Simulation summary

hybrid DFT (HSE06) gives a (101)-oriented surface of Zn₂MoO₄(TeO₃) (P2₁, No. 4) (top layer Zn, then O, from the bulk band edges) an E_vac − E_CBM of 3.15 eV.
hybrid DFT (HSE06) gives a (110)-oriented surface of anti-K2NiF4-type Ca₄Sb₂O (top layer a half-occupied layer of Ca, then Ca₂Sb₂O, from the bulk band edges) an E_vac − E_CBM of 1.20 eV.
r2SCAN+rVV10 gives a (1-11)-oriented surface of C₁₈H₂₀Cu₂I₂N₂O₄S₂ (P-1, No. 2) (top layer a half-occupied layer of H₂I₂, then H, from the bulk band edges) an E_vac − E_CBM of 4.43 eV.
hybrid DFT (HSE06) predicts that a (110)-oriented surface of Na₅WO₄N (Cmc2₁, No. 36) (top layer a half-occupied layer of Na, then N, O, a half-occupied layer of Na and NaWO, from the bulk band edges) has an E_vac − E_CBM of 0.16 eV.
hybrid DFT (HSE06) predicts that a (112)-oriented surface of LiNO₃·3H₂O (Cmcm, No. 63) (top layer O (out of NO₃H), then H, NO₂H (out of NO₃H) and H, from the bulk band edges) has an E_vac − E_CBM of 2.67 eV.
DFT (r2SCAN) predicts that a (110)-oriented surface of Zn₂GaPN₄ (I-4, No. 82) (top layer a half-occupied layer of ZnGa, then N, from the bulk band edges) has an E_vac − E_CBM of 3.22 eV.
hybrid DFT (HSE06) gives the (111) surface of ZnAl2O4 spinel (Fd-3m) (ending in half a plane of Al over Zn, from the bulk band edges) an E_vac − E_CBM of -0.57 eV.
hybrid DFT (HSE06) gives a (100)-oriented surface of Sr₃Ti₂VO₉ (C2/m, No. 12) (top layer a half-occupied layer of O, then SrTi, from the bulk band edges) an E_vac − E_CBM of 4.41 eV.